compound & symmetry & theory & result \\
\hline
CeSc$_3$Ru$_3$ & R3m & r2SCAN & V$_{zz}$(Sc) 4.83 ×10²¹ V/m²; EFG asymmetry parameter η at the Sc site 0.38; magnitude of the Sc quadrupole coupling constant 25.7 MHz; highest zero-field quadrupole resonance frequency of the Sc nuclei 5.42 MHz; V$_{zz}$(Ru) 15.0 ×10²¹ V/m²; EFG asymmetry parameter η at the Ru site 0.17 \\
Er$_2$HfS$_5$ & Pnma & r2SCAN & V$_{zz}$(Hf) -10.1 ×10²¹ V/m²; EFG asymmetry parameter η at the Hf site 0.86; magnitude of the Hf quadrupole coupling constant 825 MHz; highest zero-field quadrupole resonance frequency of the Hf nuclei 163 MHz \\
Y$_3$ScO & Pm$\bar{3}$m & r2SCAN & V$_{zz}$(Y) -5.60 ×10²¹ V/m²; EFG asymmetry parameter η at the Y site 0.00; V$_{zz}$(Sc) -0.11 ×10²¹ V/m²; EFG asymmetry parameter η at the Sc site 0.00; magnitude of the Sc quadrupole coupling constant 0.581 MHz; highest zero-field quadrupole resonance frequency of the Sc nuclei 0.125 MHz \\
Sr$_3$CuGe$_3$ & C2/m & r2SCAN & V$_{zz}$(Cu) 7.65 ×10²¹ V/m²; EFG asymmetry parameter η at the Cu site 0.08; magnitude of the Cu quadrupole coupling constant 40.7 MHz; highest zero-field quadrupole resonance frequency of the Cu nuclei 20.4 MHz \\
BaCd2Si3O9 & P-1 & r2SCAN & V$_{zz}$(Ba) 13.2 ×10²¹ V/m²; EFG asymmetry parameter η at the Ba site 0.78; magnitude of the Ba quadrupole coupling constant 75.1 MHz; highest zero-field quadrupole resonance frequency of the Ba nuclei 41.2 MHz \\
Mg3Ga & I4/mmm & r2SCAN & V$_{zz}$(Ga) 2.47 ×10²¹ V/m²; EFG asymmetry parameter η at the Ga site 0.00; magnitude of the Ga quadrupole coupling constant 10.2 MHz; highest zero-field quadrupole resonance frequency of the Ga nuclei 5.10 MHz \\
Cr$_2$VSe$_4$ & C2/m & r2SCAN & V$_{zz}$(Cr) -0.82 ×10²¹ V/m²; EFG asymmetry parameter η at the Cr site 0.92; magnitude of the Cr quadrupole coupling constant 2.98 MHz; highest zero-field quadrupole resonance frequency of the Cr nuclei 1.69 MHz; V$_{zz}$(V) -1.21 ×10²¹ V/m²; EFG asymmetry parameter η at the V site 0.75 \\
LuTc4Ge2 & Cmmm & r2SCAN & V$_{zz}$(Lu) -11.6 ×10²¹ V/m²; EFG asymmetry parameter η at the Lu site 0.23; magnitude of the Lu quadrupole coupling constant 982 MHz; highest zero-field quadrupole resonance frequency of the Lu nuclei 209 MHz; V$_{zz}$(Ge) 3.33 ×10²¹ V/m²; EFG asymmetry parameter η at the Ge site 0.24 \\
Hf$_4$In$_5$Al & P4/m & r2SCAN & V$_{zz}$(Hf) 13.3 ×10²¹ V/m²; EFG asymmetry parameter η at the Hf site 0.91; magnitude of the Hf quadrupole coupling constant 1084 MHz; highest zero-field quadrupole resonance frequency of the Hf nuclei 212 MHz; V$_{zz}$(Al) 4.05 ×10²¹ V/m²; EFG asymmetry parameter η at the Al site 0.00 \\
La$_8$NiRuRh$_2$ & P2/m & r2SCAN & V$_{zz}$(Ni) -4.27 ×10²¹ V/m²; EFG asymmetry parameter η at the Ni site 0.82; magnitude of the Ni quadrupole coupling constant 16.7 MHz; highest zero-field quadrupole resonance frequency of the Ni nuclei 9.24 MHz; V$_{zz}$(Ru) -4.89 ×10²¹ V/m²; EFG asymmetry parameter η at the Ru site 0.94 \\
Cs$_3$RbV$_2$Br$_9$ & C2/m & r2SCAN+U+rVV10 & V$_{zz}$(Rb) -3.13 ×10²¹ V/m²; EFG asymmetry parameter η at the Rb site 0.13; magnitude of the Rb quadrupole coupling constant 10.1 MHz; highest zero-field quadrupole resonance frequency of the Rb nuclei 5.07 MHz; V$_{zz}$(V) -3.54 ×10²¹ V/m²; EFG asymmetry parameter η at the V site 0.15 \\
SrLaAsTe & R3m & r2SCAN+rVV10 & V$_{zz}$(Te) 0.84 ×10²¹ V/m²; EFG asymmetry parameter η at the Te site 0.00 \\
YRh$_3$Si$_2$ & Imma & r2SCAN & V$_{zz}$(Y) 4.95 ×10²¹ V/m²; EFG asymmetry parameter η at the Y site 0.60; V$_{zz}$(Si) -3.59 ×10²¹ V/m²; EFG asymmetry parameter η at the Si site 0.69 \\
YAg$_3$Zn$_8$ & P3m1 & r2SCAN & V$_{zz}$(Y) -2.90 ×10²¹ V/m²; EFG asymmetry parameter η at the Y site 0.00 \\
SrY$_4$Te$_6$ & Cmcm & r2SCAN+rVV10 & V$_{zz}$(Sr) 5.33 ×10²¹ V/m²; EFG asymmetry parameter η at the Sr site 0.42; magnitude of the Sr quadrupole coupling constant 39.3 MHz; highest zero-field quadrupole resonance frequency of the Sr nuclei 6.46 MHz \\
Ba6Pt2Cu & C2/m & r2SCAN+rVV10 & V$_{zz}$(Cu) -0.83 ×10²¹ V/m²; EFG asymmetry parameter η at the Cu site 0.78; magnitude of the Cu quadrupole coupling constant 4.42 MHz; highest zero-field quadrupole resonance frequency of the Cu nuclei 2.42 MHz \\